Calculated properties

## hcp Gd [P63/mmc]
MACE-MPA-0 (machine-learned potential) results
cell volume V: 66.03 Å³
number of atoms in the cell: 2

## ZnCoFe4O8 [F-43m]
DFT (r2SCAN) results
unit-cell volume: 595.3 Å³
number of formula units Z: 4

## AlAsO4 [P3121]
MACE-MPA-0 (machine-learned potential) results
volume of the unit cell: 266.4 Å³
number of atoms in the cell: 18

## Cd2AsN3 [Cmc21]
DFT (r2SCAN) results
conventional cell volume: 339.4 Å³
number of atoms in the cell: 24
volume per atom: 14.14 Å³

## KAu3Te2 [P-3m1]
r2SCAN+rVV10 results
cell volume V: 187.0 Å³
number of atoms in the cell: 6

## Nb2MoRu9 [P-3m1]
hybrid DFT (HSE06) results
volume of the unit cell (Z = 1): 168.9 Å³
volume per atom: 14.08 Å³

## Pd4Si [Cmmm]
optPBE-vdW results
unit cell volume (10 atoms): 157.3 Å³

## CsRu2P2 [P4/mmm]
r2SCAN+rVV10 results
unit cell volume: 109.0 Å³
number of formula units Z: 1
volume per atom: 21.81 Å³

## HgGaSbSe [R3m]
SevenNet-l3i5 (machine-learned potential) results
unit cell volume (hexagonal axes, Z = 3): 363.8 Å³
volume per atom: 30.32 Å³

## Pd3FeAg2 [P4/mmm]
MS-B86bl results
conventional cell volume: 91.57 Å³
number of atoms in the cell: 6

## CdHg3S3Te [Pmn21]
hybrid DFT (HSE06) results
volume of the conventional unit cell: 447.9 Å³
number of atoms in the cell: 16

## hexagonal close-packed Ti
DFT (r2SCAN) results
unit cell volume: 34.53 Å³
number of atoms in the cell: 2
volume per atom: 17.27 Å³